Computed values

Task: estimate the PET-OMAD-S (machine-learned potential) result for W2Ta3 intermetallic (space group Fmmm, no. 69).
Answer: unit cell volume 336.3 Å³ and number of formula units Z 4

Task: estimate the DFT (LDA) result for ordered Ge0.25Si0.75O2 (space group C2, no. 5).
Answer: unit cell volume 328.9 Å³, number of atoms in the cell 24 and volume per atom 13.70 Å³

Task: estimate the hybrid DFT (HSE06) result for CeSnO4 (cerium tin oxide) (space group P4/mmm, no. 123).
Answer: unit cell volume 72.15 Å³, number of atoms in the cell 6 and volume per atom 12.03 Å³

Task: estimate the DFT (PBEsol) result for NbMo3 intermetallic (space group P2/m, no. 10).
Answer: unit cell volume (4 atoms) 63.20 Å³

Q: What does rVV10 give for ordered In0.5Ga0.5Sb (space group P3m1, no. 156)?
A: The unit cell volume (4 atoms) is 134.3 Å³.

Q: What does Stillinger-Weber (force field) give for Cd2HgSeTe2 (space group Cm)?
A: The unit cell volume (12 atoms) is 380.8 Å³ and the volume per atom is 31.73 Å³.

Task: estimate the r2SCAN+rVV10 result for BaBe8As2P4 (space group Immm).
Answer: unit cell volume (30 atoms) 454.5 Å³ and volume per atom 15.15 Å³

Task: estimate the r2SCAN-L result for WC (space group Fm-3m).
Answer: unit cell volume (8 atoms) 84.28 Å³

Task: estimate the r2SCAN+rVV10 result for NiAs-type ScTe (space group P63/mmc).
Answer: unit cell volume (Z = 2) 101.5 Å³

Task: estimate the DFT (r2SCAN) result for Os15PtSi16 (osmium platinum silicide) (space group R3, no. 146).
Answer: unit cell volume (hexagonal axes, 96 atoms) 1299 Å³

Q: What does rev-vdW-DF2 give for Ti2NbB2 (titanium niobium boride) (space group P4/mbm, no. 127)?
A: The unit cell volume (Z = 2) is 119.8 Å³.

Q: What does DFT (LDA) give for SrTiO3 (strontium titanate) (space group R3m, no. 160)?
A: The unit cell volume (hexagonal axes, Z = 3) is 172.8 Å³ and the volume per atom is 11.52 Å³.

Q: What does DFT (r2SCAN) give for Pd3Ni4 intermetallic (space group R3m, no. 160)?
A: The unit cell volume (hexagonal axes, 21 atoms) is 266.9 Å³.

Q: What does DFT (LDA) give for Os4Be2Si3 (space group Cmmm)?
A: The unit cell volume (Z = 4) is 416.2 Å³.

Task: estimate the DFT (r2SCAN) result for Tc3Pt intermetallic (space group P63/mmc, no. 194).
Answer: unit cell volume 114.9 Å³ and number of formula units Z 2

Task: estimate the DFT (PBE) result for KMgSb (potassium magnesium antimonide) (space group P4/nmm, no. 129).
Answer: unit cell volume 195.5 Å³, number of atoms in the cell 6 and volume per atom 32.59 Å³

Task: estimate the MACE-MPA-0 (machine-learned potential) result for InBi (indium bismuthide) (space group P-6m2, no. 187).
Answer: unit cell volume 60.93 Å³ and number of atoms in the cell 2

Q: What does DFT (LDA) give for ordered Sn0.25Ge0.375Si0.375 (space group R3m, no. 160)?
A: The unit cell volume (hexagonal axes) is 582.6 Å³, the number of atoms in the cell is 24 and the volume per atom is 24.28 Å³.

Q: What does DFT (PBE) give for LiGaSeS (space group P21/c, no. 14)?
A: The unit cell volume is 365.3 Å³ and the number of formula units Z is 4.

Task: estimate the DFT (r2SCAN) result for ordered ZrNb1.5Ta0.5Ge2 (space group Pm, no. 6).
Answer: unit cell volume 174.6 Å³ and number of atoms in the cell 10

Q: What does DFT (r2SCAN) give for LaPdZn intermetallic (space group P-62m, no. 189)?
A: The unit cell volume is 196.2 Å³ and the number of formula units Z is 3.

Q: What does DFT (PBEsol) give for Sr6Se2Te3S (space group Cm, no. 8) (remark: doubtful: it relaxed to a cell whose proportions differ from the given one's by over 8%)?
A: The unit cell volume (24 atoms) is 773.7 Å³.

Q: What does SCAN+rVV10 give for Ga2AlB2Sb5 (space group R3m, no. 160)?
A: The unit cell volume (hexagonal axes) is 730.0 Å³, the number of atoms in the cell is 30 and the volume per atom is 24.33 Å³.

Task: estimate the r2SCANh result for Ag16Zn8HfSi7O32 (space group P1, no. 1).
Answer: unit cell volume (Z = 1) 842.9 Å³

Task: estimate the DFT (r2SCAN) result for C2GeSi7 (space group R3m, no. 160).
Answer: unit cell volume (hexagonal axes) 484.6 Å³ and number of formula units Z 3

Q: What does rev-vdW-DF2 give for InGaSeS (space group P63mc, no. 186)?
A: The unit cell volume is 207.1 Å³ and the number of formula units Z is 2.

Task: estimate the DFT (LDA) result for HfRh3 (space group Pm-3m).
Answer: unit cell volume 57.67 Å³ and number of formula units Z 1

Q: What does DFT (PBEsol) give for MgIr2Sn2 intermetallic (space group Pmmn, no. 59)?
A: The unit cell volume (10 atoms) is 186.3 Å³ and the volume per atom is 18.63 Å³.

Q: What does r2SCAN+U give for LiWF6 (lithium tungsten fluoride) (space group P-1, no. 2)?
A: The unit cell volume (Z = 1) is 102.9 Å³ and the volume per atom is 12.86 Å³.

Q: What does PET-OMat-S (machine-learned potential) give for Li2ScNbRh4 intermetallic (space group R-3m, no. 166)?
A: The unit cell volume (hexagonal axes) is 352.5 Å³ and the number of atoms in the cell is 24.

Task: estimate the DFT (PBE) result for PdNi3 intermetallic (space group C2/m, no. 12).
Answer: unit cell volume (Z = 4) 193.6 Å³

Task: estimate the DFT (PBEsol) result for Pb3SiO6 (space group R-3, no. 148).
Answer: unit cell volume (hexagonal axes, Z = 3) 375.0 Å³